Calculations on Fe4CoIn2 (R-3m, #166) (+1.5% uniaxial strain along [0001], other dimensions held) with GGA-PBEsol yield a D(E) averaged from about 0.2 eV below to about 0.2 eV above E_F of 0.666 states/eV per atom, an electron spin polarization in an energy window around E_F of -19.57 %, a largest atomic spin magnetic moment of 2.446 μ_B, an energy relative to the unstrained structure of 2.274 meV/atom and a uniaxial tensile stress (negative in compression) of 3.671 GPa.